compound  space group  method  result
CeAuSn  P6$_3$mc  r2SCAN  E(VB) − E(VB−1) in the spin channel of the valence-band maximum 0.00 eV
Cs$_2$LiPuCl$_6$  Fm$\bar{3}$m  r2SCAN+rVV10  E(VB) − E(VB−1) in the spin channel of the valence-band maximum 0.21 eV; energy spacing ΔE between the α- and β-spin valence-band tops 2.41 eV
Na2CdIrCl8  P2/m  r2SCAN+rVV10  E(VB) − E(VB−1) in the spin channel of the valence-band maximum 0.00 eV
VF$_4$  I4/mmm  r2SCAN+U+rVV10  E(VB) − E(VB−1) in the spin channel of the valence-band maximum 2.20 eV
Ba2FeF6  Cmce  r2SCAN+U  E(VB) − E(VB−1) in the spin channel of the valence-band maximum 0.00 eV; energy spacing ΔE between the α- and β-spin valence-band tops 1.05 eV
K$_2$TcBr$_5$Cl  I4mm  r2SCAN+rVV10  E(VB) − E(VB−1) in the spin channel of the valence-band maximum 0.00 eV
Fe$_4$OF$_7$  Cmc2$_1$  r2SCAN+U  E(VB) − E(VB−1) in the spin channel of the valence-band maximum 0.00 eV; energy spacing ΔE between the α- and β-spin valence-band tops 0.38 eV
TlInPaBr$_6$  P$\bar{3}$1c  r2SCAN+rVV10  E(VB) − E(VB−1) in the spin channel of the valence-band maximum 0.00 eV; energy spacing ΔE between the α- and β-spin valence-band tops 1.18 eV
Ca2YMoO6  C2/m  r2SCAN+U  E(VB) − E(VB−1) in the spin channel of the valence-band maximum 1.61 eV
Na2CeCl5  Cmcm  r2SCAN+U  E(VB) − E(VB−1) in the spin channel of the valence-band maximum 0.00 eV; energy spacing ΔE between the α- and β-spin valence-band tops 1.69 eV
Cs$_2$(PF$_6$)F$_2$  C2/m  r2SCAN  E(VB) − E(VB−1) in the spin channel of the valence-band maximum 0.14 eV; energy spacing ΔE between the α- and β-spin valence-band tops 0.39 eV
AgAuBr$_2$F$_3$  P$\bar{1}$  r2SCAN  E(VB) − E(VB−1) in the spin channel of the valence-band maximum 0.22 eV
BeCoSi$_2$O$_6$  Ibam  r2SCAN+U  E(VB) − E(VB−1) in the spin channel of the valence-band maximum 0.17 eV
MnGaAlSe$_4$  I$\bar{4}$  r2SCAN+rVV10  E(VB) − E(VB−1) in the spin channel of the valence-band maximum 0.03 eV
FrK2CoO2  I4/mmm  r2SCAN  E(VB) − E(VB−1) in the spin channel of the valence-band maximum 0.00 eV
C2N3S3  P21/c  r2SCAN+rVV10  E(VB) − E(VB−1) in the spin channel of the valence-band maximum 0.00 eV
Mn$_3$B$_7$O$_{13}$I  F$\bar{4}$3c  r2SCAN+U  E(VB) − E(VB−1) in the spin channel of the valence-band maximum 0.00 eV
Mn2SiF8  C2/m  r2SCAN+U  E(VB) − E(VB−1) in the spin channel of the valence-band maximum 0.33 eV
K3Dy3US8  R-3m  r2SCAN+rVV10  E(VB) − E(VB−1) in the spin channel of the valence-band maximum 0.05 eV
ordered Sr$_{0.5}$Ca$_{0.5}$RuO$_4$  P$\bar{3}$m1  r2SCAN  E(VB) − E(VB−1) in the spin channel of the valence-band maximum 0.00 eV
Na$_2$Cr$_3$NbSe$_8$  P2/m  r2SCAN  E(VB) − E(VB−1) in the spin channel of the valence-band maximum 0.00 eV
RbEu2I5  P21/c  r2SCAN+rVV10  E(VB) − E(VB−1) in the spin channel of the valence-band maximum 0.00 eV; energy spacing ΔE between the α- and β-spin valence-band tops 2.44 eV
CaMg$_{30}$FeO$_{32}$  P4/mmm  r2SCAN+U  E(VB) − E(VB−1) in the spin channel of the valence-band maximum 2.05 eV; energy spacing ΔE between the α- and β-spin valence-band tops 0.64 eV
C$_{16}$H$_{32}$CuN$_{14}$O$_6$  P$\bar{1}$  r2SCAN+rVV10  E(VB) − E(VB−1) in the spin channel of the valence-band maximum 1.08 eV; energy spacing ΔE between the α- and β-spin valence-band tops 0.55 eV
CaMn$_3$Br$_8$  R$\bar{3}$m  r2SCAN+U+rVV10  E(VB) − E(VB−1) in the spin channel of the valence-band maximum 0.00 eV
Cs$_2$NpO$_2$Cl$_4$  I4/mmm  r2SCAN+rVV10  E(VB) − E(VB−1) in the spin channel of the valence-band maximum 0.94 eV; energy spacing ΔE between the α- and β-spin valence-band tops 0.89 eV
GdScO$_3$  R$\bar{3}$  r2SCAN  E(VB) − E(VB−1) in the spin channel of the valence-band maximum 0.06 eV
Ra$_2$BiCmO$_6$  C2/m  r2SCAN  E(VB) − E(VB−1) in the spin channel of the valence-band maximum 0.24 eV
CuNiF$_4$  Cmmm  r2SCAN+U  E(VB) − E(VB−1) in the spin channel of the valence-band maximum 1.15 eV; energy spacing ΔE between the α- and β-spin valence-band tops 0.61 eV
Ba$_2$AlCrTe$_5$  Cmc2$_1$  r2SCAN+rVV10  E(VB) − E(VB−1) in the spin channel of the valence-band maximum 0.00 eV
CsTlRhF6  P312  r2SCAN  E(VB) − E(VB−1) in the spin channel of the valence-band maximum 0.00 eV
Tl2NpO2Cl4  C2/m  r2SCAN+rVV10  E(VB) − E(VB−1) in the spin channel of the valence-band maximum 0.39 eV; energy spacing ΔE between the α- and β-spin valence-band tops 0.31 eV